Simulation summary

- NbRuPd in Cmcm: r2SCAN meta-GGA ⟨V_Bader⟩(Nb) 12.9 Å^3, ⟨V_Bader⟩(Ru) 17.1 Å^3, ⟨V_Bader⟩(Pd) 16.1 Å^3